DFT results

Compound; Space group; Case; experimental value; Theory; Remark; Result
Pt₂Se₂ClF₃; P1, no. 1; lattice parameters set to Pt₂Te₂ClF₃ values; -; r2SCAN+rVV10; -; lowest q = 0 optical phonon frequency ν_opt (minus sign if imaginary) 54.22 cm⁻¹
K₂Mo₂O₇; P1̄, no. 2; -; -; r²SCAN; -; "Fröhlich coupling constant α for electrons 9.65; hole Fröhlich coupling constant 13.8; ⟨ħω_LO⟩ 42 meV"
CoTa9O24; P1; -; -; HSE; -; calculated VBM–CBM gap 3.72 eV
I-42d CuInTe2(103) on P63/mmc WS2(0001); -; -; -; r2SCAN+rVV10; -; "work of separation W_sep 0.23 J/m²; smallest cross-interface atomic separation 2.26 Å; interfacial dipole 0.25 eV"
Ta₂GaC MAX phase; P6₃/mmc, no. 194; Ag-for-Ga substitution, 1 of 8 replaced; -; GGA-PBEsol; -; substitution energy E_sub 1.16 eV
Sm₂SiO₄Te; Pbcm, no. 57; -; -; HSE; 4f levels left out; "calculated lowest direct bandgap 2.80 eV; calculated band gap with SOC 2.72 eV; calculated lowest direct bandgap including spin-orbit interaction 2.72 eV"
WRh₂Ir; Ama2, no. 40; -; -; r²SCAN; -; "stiffness coefficient c44 182 GPa; stiffness coefficient c55 148 GPa; stiffness coefficient c66 145 GPa"
BaMg2P2; P-3m1; P vacancy; -; r2SCAN+rVV10 with HSE06 band edges; further charges may be stable; "no-phonon line energy for electron trapping by the defect in charge state +2 1.17 eV; reorganisation energy λ for electron capture by a centre of charge +2 0.39 eV; average phonon energy ⟨ħω⟩ for electron trapping at a defect of charge +2 27 meV; lower-bound Huang-Rhys factor for capture of an electron by the defect with charge +2 14.8; classical nonradiative multiphonon (NMP) barrier for electron capture in charge state +2 0.39 eV; emission peak energy for radiative electron capture in charge state +2 0.78 eV"
LaB₂C₂; P4/mbm, no. 127; -; -; PBEsol+D3(BJ); doubtful: it includes the strain energy of another functional's geometry; formation energy from the elements -0.47 eV atom⁻¹
CaCuCl3; C2/c; -; -; r2SCAN+rVV10; -; "m_e* at 5° from the ab-plane normal 0.56 m₀; electron effective mass along the b axis 0.63 m₀; electron effective mass along a direction 5° from [100] 0.81 m₀"
ScZr₃Ir₂; Pmc2₁, no. 26; -; -; r²SCAN; -; "mean net atomic charge of Sc from Bader analysis 1.52 e; mean net atomic charge of Zr from Bader analysis 1.44 e; mean net atomic charge of Ir from Bader analysis -2.92 e"
SbAlNP; P222₁, no. 17; -; -; GGA-PBEsol; -; electronic DOS in a window of about ±0.2 eV centered on the Fermi energy 0.149 states/eV per atom
TiFeIrAl; F-43m; C on Al's site, in the growth that favours it most; -; r2SCAN with HSE06 band edges; -; E_form (E_F at midgap) 5.32 eV
C₁₁H₁₅FN₂O₅; C2, no. 5; -; -; r2SCAN+rVV10; -; "2p-projected electron count per C site in the occupied bands 2.5; C 2p-band center vs. VBM (occupied states) -5.29 eV; 1s-projected electron count per H site in the occupied bands 0.6; H 1s-band center vs. VBM (occupied states) -5.11 eV; 2p-projected electron count per O site in the occupied bands 4.6; O 2p-band center vs. VBM (occupied states) -3.55 eV"
amorphous Te₀.₄₃As₀.₃₂Si₀.₂₅; -; -; -; r2SCAN+rVV10; a learned potential made the glass; "harmonic heat capacity at 100 K 0.187 kJ/(kg K); harmonic heat capacity at 150 K 0.226 kJ/(kg K); harmonic heat capacity at 200 K 0.248 kJ/(kg K); harmonic heat capacity at 250 K 0.261 kJ/(kg K); harmonic heat capacity at 300 K 0.269 kJ/(kg K); harmonic heat capacity at 400 K 0.278 kJ/(kg K)"
Y4MgSe7; Cm; -; -; r2SCAN+rVV10; -; bulk elastic modulus 67 GPa
Ti₃AlC₂ MAX phase; -; -; bulk modulus 165 GPa (sound velocities); PBE0; -; bulk elastic modulus 180 GPa
galenobismutite (PbBi₂S₄); -; -; -; r2SCAN+D3; -; formation energy from the elements -0.52 eV atom⁻¹
trigonal K₂GeF₆; -; -; -; r²SCAN; -; "3p-projected electron count per K site in the occupied bands 6.0; K 3p-band center vs. VBM (occupied states) -9.05 eV; 4s-projected electron count per Ge site in the occupied bands 0.5; Ge 4s-band center vs. VBM (occupied states) -6.10 eV; 4p-projected electron count per Ge site in the occupied bands 0.7; Ge 4p-band center vs. VBM (occupied states) -3.38 eV"
trirutile CoTa₂O₆; -; -; static permittivity 29 (ceramic, at microwave frequency); r2SCAN+U and HSE06; -; static dielectric constant ε_0 30.6
LaYPt₄Sn₂; P6̄m2, no. 187; -; -; r²SCAN; -; "first-neighbor distance r(Pt–Sn) 2.75 Å; first-neighbor distance r(Y–Pt) 3.01 Å; first-neighbor distance r(La–Pt) 3.11 Å"
ScPd₂Au₈; C2/m, no. 12; -; -; r²SCAN; -; (ρλ)_max (worst transport axis) 18.5 ×10⁻¹⁶ Ω m²
amorphous Si20Ge7Se73; -; -; -; r2SCAN+rVV10; a learned potential made the glass; "dens. 3.613 g/cm3; Young's modulus E 12.056 GPa; mean coordination 2.543; average distance between bonded atoms 2.319 Å; formation energy relative to the pure elements -0.283 eV atom⁻¹"
Hf₄MnRu; Pmmn, no. 59; -; -; PET-OMat-S (machine-learned potential); -; atomic volume 18.4 Å^3/atom